Ba8PtP2 [C2/m]
functional: r2SCAN
Ba 5d PDOS at EF (states/eV/Ba atom): 0.46
Pt 5d PDOS at EF (states/eV/Pt atom): 0.030
P 3p PDOS at EF (states/eV/P atom): 0.16

ordered Ba0.8Ca0.2Zn [#123]
functional: r2SCAN
Ba 5d PDOS at EF (states/eV/Ba atom): 0.94
Ca 3d PDOS at EF (states/eV/Ca atom): 0.68
Zn 3d PDOS at EF (states/eV/Zn atom): 0.006

LaNi2Cu2 [I4/mmm]
functional: r2SCAN
La 5d PDOS at EF (states/eV/La atom): 0.43
La 4f PDOS at EF (states/eV/La atom): 0.049
Ni 3d PDOS at EF (states/eV/Ni atom): 0.49
Cu 3d PDOS at EF (states/eV/Cu atom): 0.096

Er3Cu4Sn4 [#12]
functional: r2SCAN
Er 5d PDOS at EF (states/eV/Er atom): 0.36
Cu 3d PDOS at EF (states/eV/Cu atom): 0.066
Sn 5s PDOS at EF (states/eV/Sn atom): 0.012
Sn 5p PDOS at EF (states/eV/Sn atom): 0.17